Y5PdIn4 (space group P4/mmm)
functional: r²SCAN
field gradient Vzz (Pd): 2.48 ×10²¹ V/m²
field gradient's asymmetry (Pd): 0.00
quadrupole coupling size (Pd): 39.6 MHz
highest NQR line (Pd): 11.9 MHz

MgRh2P (space group Pnma, orthorhombic)
functional: r²SCAN
field gradient Vzz (Mg): -1.09 ×10²¹ V/m²
field gradient's asymmetry (Mg): 0.54
quadrupole coupling size (Mg): 5.23 MHz
highest NQR line (Mg): 1.49 MHz
field gradient Vzz (Rh): 2.90 ×10²¹ V/m²
field gradient's asymmetry (Rh): 0.33

ScGe3 (space group Pm-3m)
functional: r²SCAN
field gradient Vzz (Sc): 0.00 ×10²¹ V/m²
field gradient Vzz (Ge): 10.2 ×10²¹ V/m²
field gradient's asymmetry (Ge): 0.00
quadrupole coupling size (Ge): 48.1 MHz
highest NQR line (Ge): 8.02 MHz

La9In4C (space group I4/m)
functional: r²SCAN
field gradient Vzz (In): 4.25 ×10²¹ V/m²
field gradient's asymmetry (In): 0.48
quadrupole coupling size (In): 79.4 MHz
highest NQR line (In): 13.0 MHz
field gradient Vzz (C): 0.64 ×10²¹ V/m²
field gradient's asymmetry (C): 0.00

Tl3Ce2YSe6 (space group C2/m, monoclinic)
functional: r2SCAN+rVV10
field gradient Vzz (Y): 0.82 ×10²¹ V/m²
field gradient's asymmetry (Y): 0.54

Y4Pt5Cu (space group C2/m, monoclinic)
functional: r²SCAN
field gradient Vzz (Cu): 4.71 ×10²¹ V/m²
field gradient's asymmetry (Cu): 0.00
quadrupole coupling size (Cu): 25.0 MHz
highest NQR line (Cu): 12.5 MHz

TiPd15Sn4 (space group P4/mmm, tetragonal)
functional: r²SCAN
field gradient Vzz (Ti): 0.61 ×10²¹ V/m²
field gradient's asymmetry (Ti): 0.00
quadrupole coupling size (Ti): 3.62 MHz
highest NQR line (Ti): 0.776 MHz

Y3Si2O8Cl (space group Pnma)
functional: r²SCAN
field gradient Vzz (Si): 2.49 ×10²¹ V/m²
field gradient's asymmetry (Si): 0.87
field gradient Vzz (Cl): -6.46 ×10²¹ V/m²
field gradient's asymmetry (Cl): 0.65
quadrupole coupling size (Cl): 12.8 MHz
highest NQR line (Cl): 6.82 MHz